Crystal  Space group  Case  Method  Remark  Result
Rb4MgCd3Cl12  No. 229  -  r²SCAN+rVV10  -  computed bandgap 2.98 eV
AgCuAl2Se4  No. 121  Al vacancy, in the growth limit that most favours this defect  r²SCAN with HSE06 band edges  further charges may be stable  formation energy at the VBM for charge state -3 4.32 eV
LaAg3Ti4O12  Im-3  -  r2SCAN  -  G-modulus 90.2 GPa; Young's modulus 237 GPa; Poisson's ratio 0.31; mass density 6.28 g/cm³; bulk modulus of elasticity 209 GPa; universal anisotropy factor A_U 0.13
UPt4Au  No. 216  -  r2SCAN  -  E_form -0.68 eV atom⁻¹
glassy Si24.4Al6.3B5.9Sr5.5O29N29  -  -  r²SCAN+rVV10  a learned potential made the glass  electronic dielectric constant 3.22; ε(0) 9.04
YLuF6  No. 225  -  PET-MAD-S 1.6 (machine-learned potential)  -  VRH shear modulus G 30.03 GPa; Young's modulus E in the Hill approximation 80.28 GPa; frequency of the highest optical mode at Γ in the computed cell 602.7 cm⁻¹; enthalpy of mixing ΔH_mix from the Pm-3m end members LuF3 and YF3 2.846 meV/atom; Poisson's ratio (Voigt–Reuss–Hill average) 0.337
YTiPd6  P4/mmm  -  r2SCAN  -  Y 4d PDOS at E_F (states/eV/Y atom) 0.22; Ti 3d PDOS at E_F (states/eV/Ti atom) 0.59; Pd 4d PDOS at E_F (states/eV/Pd atom) 0.074
CaLa2Rh4As3  No. 115  -  r2SCAN  -  interband part of Im ε(ω) at a photon energy of 0.5 eV 19; interband part of Im ε(ω) at a photon energy of 0.75 eV 23; interband part of Im ε(ω) at a photon energy of 1 eV 26; interband part of Im ε(ω) at a photon energy of 1.25 eV 23; interband part of Im ε(ω) at a photon energy of 1.5 eV 13; interband part of Im ε(ω) at a photon energy of 2 eV 25
EuIn2P2  No. 194  Eu-151 Mossbauer data  r²SCAN+rVV10  -  Eu isomer shift δ (vs. EuF3) -10.3 mm/s; quadrupole coupling eQV_zz at the Eu site 3.79 mm/s; V_zz(Eu) 3.01 ×10²¹ V/m²; EFG asymmetry parameter η at the Eu site 0.00
Zn2In2O5  R3m  N substituting for O (site 5 of 5), 1 in 20  r2SCAN  -  computed occupied-unoccupied gap 0.184 eV
C13H14BrNO3  C2  -  r²SCAN + spin-orbit coupling  -  E_g (r2SCAN+SOC) 4.40 eV
VSn2  P6222  -  PBEsol  -  electronic DOS in a window of about ±0.2 eV centered on the Fermi energy 0.737 states/eV per atom; spin polarisation near the Fermi level 28.02 %; largest single-site spin moment (m_max) 0.435 μ_B; energy relative to the P6422 phase 0.00 meV/atom
RbVN2  No. 227  -  SG4  -  Poisson's ratio (Voigt–Reuss–Hill average) 0.345; longitudinal sound velocity v_l (polycrystalline) 6.389 km/s; shear sound speed (polycrystalline) 3.107 km/s; Debye characteristic temperature from elastic data 400.9 K
Tl3PrDy2Te6  No. 12  -  HSE06  4f levels left out  computed smallest direct gap 1.64 eV; computed band-gap energy (incl. SOC) 0.82 eV; computed minimum direct band gap with spin-orbit coupling 1.43 eV
Y4Ag2GaAl  No. 166  (0001)-oriented surface, terminated by half a layer of Ag over Y  r2SCAN  -  work function φ 2.88 eV
ZrNb3O6  No. 148  temperature: 600 K  r2SCAN  -  frequency at which the normalised accumulated lattice thermal conductivity reaches 50% 56 cm⁻¹; frequency at which the normalised accumulated lattice thermal conductivity reaches 90% 122 cm⁻¹